Simulation summary

compound & symmetry & theory & remark & total magnetization per formula unit [μ_B] \\
\hline
LiPd2AlO6 & C2/m & DFT (r2SCAN) & - & 0.00 \\
Ba5PuN4H2 & Amm2 & DFT (r2SCAN) & - & 4.00 \\
monoclinic Ag$_2$Mg$_7$GeTe$_{10}$ & #3 & r2SCAN+rVV10 & - & 0.00 \\
orthorhombic Ni$_3$BiN & #63 & r2SCAN+rVV10 & the magnetic order is undecided & 0.22 \\
Al2Co3RhNi2 & Fmmm & N12 & another spin order may be lower & 4.41 \\
BaCaZr2O6 & Imm2 & DFT (r2SCAN) & - & 0.00 \\
orthorhombic Sr$_2$SbVO$_6$ & #38 & DFT (PBEsol) & another spin order may be lower & 0.75 \\
tetragonal Ti$_2$Pd$_4$Ni$_2$B & #139 & DFT (PBEsol) & another spin order may be lower & 2.42 \\
tetragonal Fe$_2$Co$_3$Pt$_3$ & #115 & LAK & another spin order may be lower & 13.02 \\
tetragonal ErTi$_2$Ga$_4$ & #139 & DFT (PBEsol) & other calculations of this phase find no net moment & 2.58 \\
kappa-gallium oxide & #33 & DFT (r2SCAN) & - & 0.00 \\
tetragonal K$_4$Mg$_3$H$_{10}$ & #139 & r2SCAN+rVV10 & - & 0.00 \\
Lu2HgO4 & C2/m & DFT (r2SCAN) & - & 0.00 \\
rhombohedral Ce$_2$PdZnO$_6$ & #148 & PBEsol+SOC & another spin order may be lower & 1.94 \\
orthorhombic TlMnNiF$_6$ & #74 & DFT (r2SCAN) & another spin order may be lower & 2.00 \\
tetragonal BaRh$_2$P$_2$ & #139 & r2SCAN+rVV10 & - & 0.00 \\